Hf2SiN4 (space group Fd-3m, No. 227) by r²SCAN -> unit cell volume (56 atoms) 645.1 Å³, volume per atom 11.52 Å³
La2Au (space group Cmcm) by r²SCAN -> unit cell volume (12 atoms) 386.0 Å³
K2AcLaTe4 (space group P2/m, No. 10) by GGA-PBEsol -> unit cell volume 310.8 Å³, number of formula units Z 1, volume per atom 38.84 Å³
In4Al3P3As4 (space group R3m, No. 160) by PET-OMat-S (machine-learned potential) -> unit cell volume (hexagonal axes) 1073 Å³, number of formula units Z 3